We ran r2SCAN on AuRuF6 (space group R-3) and found that its local magnetic moment on Au is 0.23 μB, its local magnetic moment on Ru is 1.50 μB and its local magnetic moment on F is 0.11 μB.
We ran r2SCAN on intermetallic MgMnCu4Ga2 (space group P4/mmm, no. 123) and found that its local magnetic moment on Mn is 3.85 μB and its local magnetic moment on Cu is 0.03 μB.
We ran r2SCAN on intermetallic Mg7Zr (space group Fm-3m, no. 225) and found that its local magnetic moment on Zr is 0.71 μB.
We ran r²SCAN+rVV10 on K3Sr2US6 (space group C2/m) and found that its local magnetic moment on U is 1.21 μB.
When cryolite-type Na3TiF6 is calculated with r²SCAN+U, the local magnetic moment on Ti is 0.72 μB.
We ran r2SCAN on Ca2RuOsO6 (calcium ruthenium osmium oxide) (space group P21/m, no. 11) and found that its local magnetic moment on Ru is 0.88 μB and its local magnetic moment on Os is 1.18 μB.
When intermetallic HfMnPd14 (space group P4/mmm, no. 123) is calculated with r2SCAN, the local magnetic moment on Hf is -0.04 μB and the local magnetic moment on Mn is 4.20 μB.
When Sr6GaN2 (space group C2/m) is calculated with r²SCAN+rVV10, the local magnetic moment on Ga is 0.27 μB.
We ran r2SCAN on Heusler Co2MnSn and found that its local magnetic moment on Co is 1.06 μB, its local magnetic moment on Mn is 3.40 μB and its local magnetic moment on Sn is -0.06 μB. Experimentally, it has an ordered moment of 0.75 μB (L2_1, for Co) and an ordered moment of 4 μB (L2_1, for Mn).
When TaFeCoSn (space group F-43m) is calculated with r2SCAN, the local magnetic moment on Ta is -0.18 μB, the local magnetic moment on Fe is 1.32 μB and the local magnetic moment on Co is 1.17 μB.
When K3UI2Br6 (space group C2/m, no. 12) is calculated with r²SCAN+U, the local magnetic moment on U is 1.34 μB and the local magnetic moment on I is -0.04 μB.
When Ba2CeFeO6 (barium cerium iron oxide) (space group Fm-3m, no. 225) is calculated with r²SCAN+U, the local magnetic moment on Ce is 0.04 μB and the local magnetic moment on Fe is 3.63 μB.
When intermetallic NiIr2Pt (space group I-4m2, no. 119) is calculated with r2SCAN, the local magnetic moment on Ni is 0.69 μB and the local magnetic moment on Pt is 0.05 μB.
When intermetallic Sc4Mg3Co (space group P4/mmm, no. 123) is calculated with r2SCAN, the local magnetic moment on Co is 1.43 μB.
We ran r2SCAN on MgCrIn5 (space group P4/mmm) and found that its local magnetic moment on Mg is -0.05 μB and its local magnetic moment on Cr is 3.70 μB.
We ran r2SCAN on intermetallic Fe5ZnAl6 (space group Cmmm, no. 65) and found that its local magnetic moment on Zn is 0.04 μB.